| formula | symmetry | theory | remark | alloy formation enthalpy from the F-43m parent compounds AcSCl and AcSeCl [meV atom⁻¹] |
|---|---|---|---|---|
| Ac4Se3SCl4 | P-43m | HSE06 hybrid DFT | doubtful: it includes the strain energy of another functional's geometry | 2.261 |